1. Rh₃CuGa₂ in P3̄m1: r2SCAN ΔH_f -0.56 eV atom⁻¹
2. PbHf₂O₅ in P1̄: r2SCAN ΔH_f -3.06 eV atom⁻¹
3. Mo₃WReS₉Te in Cm: r2SCAN+D3(BJ) ΔH_f -0.83 eV atom⁻¹
4. Li₂Mg₂NiRhIn₂ in P4̄m2: r2SCAN ΔH_f -0.38 eV atom⁻¹
5. ordered Ba₀.₈Ca₀.₂Te in R3̄m: HSE06 ΔH_f -1.99 eV atom⁻¹
6. Fe₂RhPd₃ in Cmmm: r2SCAN ΔH_f -0.12 eV atom⁻¹
7. BaNiGa in P2₁/c: r2SCAN ΔH_f -0.37 eV atom⁻¹
8. NaAlSiTe₄ in I4̄: PBEsol ΔH_f -0.34 eV atom⁻¹
9. Na3DyY2S6 in C2/m: r2SCAN ΔH_f -2.15 eV atom⁻¹
10. Rb₈AgAuBr₆ in Immm: SG4 (remark: doubtful: it includes the strain energy of another functional's geometry) ΔH_f -1.26 eV atom⁻¹
11. BaZn in Pm3̄m: r2SCAN ΔH_f -0.16 eV atom⁻¹
12. Hf₃TaAs in Pm3̄m: r2SCAN ΔH_f 0.32 eV atom⁻¹
13. CsNaBaBr₄ in P2₁/m: r2SCAN+rVV10 ΔH_f -2.10 eV atom⁻¹
14. Ta3Nb6W in P21/m: r2SCAN ΔH_f -0.01 eV atom⁻¹
15. MnTi₃V₂(PO₄)₆ in R3: r2SCAN+U ΔH_f -2.69 eV atom⁻¹
16. C₁₈H₁₆N₄O₂S in P1: r2SCAN+rVV10 ΔH_f -0.11 eV atom⁻¹